DFT results

Ge<sub>3</sub>Ni<sub>5</sub> (C2/c)
functional: r2SCAN, harmonic
ω<sub>max</sub> (r2SCAN): 321 1/cm
softest cell-doubling zone-boundary phonon in r2SCAN (imaginary frequencies given as negative): 52 1/cm
upper edge divided by lower edge of the lowest-frequency gap in the r2SCAN phonon spectrum (set to 1 without a gap): 1
r2SCAN rms vibrational amplitude of Ge per Cartesian direction at 0 K: 0.0408 angstrom
Ge phonon band center from r2SCAN: 174 1/cm
Ge-sublattice mean force constant at the r2SCAN level: 153 N/m

holmium oxysulfate (Ho<sub>2</sub>O<sub>2</sub>(SO<sub>4</sub>)) (C2/c)
functional: r2SCAN, harmonic
ω<sub>max</sub> (r2SCAN): 1244 1/cm
softest cell-doubling zone-boundary phonon in r2SCAN (imaginary frequencies given as negative): 47 1/cm
upper edge divided by lower edge of the lowest-frequency gap in the r2SCAN phonon spectrum (set to 1 without a gap): 1.18